First-principles data

## hexagonal InGaO3 (P63/mmc), -0.75% uniaxial strain along [11-20]
r²SCAN+D4 results
lowest Γ-point phonon frequency excluding acoustic modes (imaginary reported as negative): 86.62 cm⁻¹
ε∞ (isotropic average): 4.064
static refractive index n(0) averaged over directions: 2.016

## monoclinic SnCu2O2 (C2/c, monoclinic), constrained to the Cu2PbO2 lattice
GGA-PBEsol results
lowest Γ-point phonon frequency excluding acoustic modes (imaginary reported as negative): 32.46 cm⁻¹

## BeCdO2 (Pmn21)
PET-MAD-S 1.6 (machine-learned potential) results
lowest Γ-point phonon frequency excluding acoustic modes (imaginary reported as negative): 75.89 cm⁻¹

## BaZnOTe (P63mc)
GGA-PBEsol results
lowest Γ-point phonon frequency excluding acoustic modes (imaginary reported as negative): 41.52 cm⁻¹
ε∞ (isotropic average): 6.325
average lattice thermal conductivity at 300 K: 4.305 W/(m K)
in-plane (⊥ c) lattice thermal conductivity at 300 K: 5.409 W/(m K)
c-axis κ_lat at 300 K: 2.098 W/(m K)
orientation-averaged phonon thermal conductivity at 300 K for isotopically pure material: 4.362 W/(m K)

## rhombohedral HgMg2O3 (R-3m, rhombohedral)
SevenNet-0 (machine-learned potential) results
lowest Γ-point phonon frequency excluding acoustic modes (imaginary reported as negative): 90.57 cm⁻¹

## trigonal Al2Ca2Se5 (P-3m1, trigonal)
r²SCAN+D3(BJ) results
lowest Γ-point phonon frequency excluding acoustic modes (imaginary reported as negative): 38.44 cm⁻¹

## orthorhombic Ir5W (Cmmm, orthorhombic)
HSE results
lowest Γ-point phonon frequency excluding acoustic modes (imaginary reported as negative): 98.57 cm⁻¹

## Cu2CdSnSe3Te (Cm), -1.5% biaxial strain in the (010) plane, other dimensions held
BEEF-vdW results
lowest Γ-point phonon frequency excluding acoustic modes (imaginary reported as negative): 38.03 cm⁻¹

## hexagonal CuScSi (P6_3/mmc, hexagonal), -0.8% biaxial strain parallel to (0001)
HSE results
lowest Γ-point phonon frequency excluding acoustic modes (imaginary reported as negative): -152.8 cm⁻¹

## orthorhombic Ni2Sc2Ge (Immm, orthorhombic), +3% biaxial strain parallel to (010)
PET-OMAD-S (machine-learned potential) results
lowest Γ-point phonon frequency excluding acoustic modes (imaginary reported as negative): 99.57 cm⁻¹

## tetragonal Al4Rh3Ru (P4/mmm, tetragonal), constrained to the RuCo3Al4 lattice
MACE-MPA-0 (machine-learned potential) results
lowest Γ-point phonon frequency excluding acoustic modes (imaginary reported as negative): 117.2 cm⁻¹

## orthorhombic CoPS (cobalt phosphosulfide) (Pmn2_1, orthorhombic), uniaxial [100] strain of +1%
r²SCAN results
lowest Γ-point phonon frequency excluding acoustic modes (imaginary reported as negative): 203.4 cm⁻¹

## monoclinic Zr6MoTi2N3 (C2/m, monoclinic), uniaxial [010] strain of -1%
GGA-PBEsol results
lowest Γ-point phonon frequency excluding acoustic modes (imaginary reported as negative): 79.98 cm⁻¹

## cubic AlNiRuMn (F-43m, cubic)
GGA-PBEsol results
lowest Γ-point phonon frequency excluding acoustic modes (imaginary reported as negative): 207.7 cm⁻¹

## monoclinic La2Ba2O5 (C2/m, monoclinic)
GGA-PBEsol results
lowest Γ-point phonon frequency excluding acoustic modes (imaginary reported as negative): 69.05 cm⁻¹

## SrIrGe3 (I4mm)
r²SCAN results
lowest Γ-point phonon frequency excluding acoustic modes (imaginary reported as negative): 99.44 cm⁻¹

## In3GaPSb3 (Pm), +3% shear strain between [001] and [010]
r²SCAN results
lowest Γ-point phonon frequency excluding acoustic modes (imaginary reported as negative): 30.92 cm⁻¹

## Zn4SeSPo2 (I-4), +3% uniaxial strain along [110]
HSEsol results
lowest Γ-point phonon frequency excluding acoustic modes (imaginary reported as negative): 53.28 cm⁻¹

## tetragonal AlSc2N3 (I4/mmm, tetragonal)
HSE results
remark: doubtful: two programs disagree under PBEsol
lowest Γ-point phonon frequency excluding acoustic modes (imaginary reported as negative): 59.81 cm⁻¹

## triclinic Bi2Te2SeS (P-1, triclinic), constrained to the Sb2Te2SeS lattice
r²SCAN results
lowest Γ-point phonon frequency excluding acoustic modes (imaginary reported as negative): 28.14 cm⁻¹

## orthorhombic NiVZrSi3 (Amm2, orthorhombic)
r²SCAN results
lowest Γ-point phonon frequency excluding acoustic modes (imaginary reported as negative): 113.2 cm⁻¹

## HfCo2Cu (P4/mmm)
optPBE-vdW results
lowest Γ-point phonon frequency excluding acoustic modes (imaginary reported as negative): 133.9 cm⁻¹

## ScTaO4 (Cmc21)
SevenNet-l3i5 (machine-learned potential) results
lowest Γ-point phonon frequency excluding acoustic modes (imaginary reported as negative): 28.31 cm⁻¹

## tetragonal TiGe2 (titanium digermanide) (I4/mmm, tetragonal)
GGA-PBEsol results
lowest Γ-point phonon frequency excluding acoustic modes (imaginary reported as negative): 137.9 cm⁻¹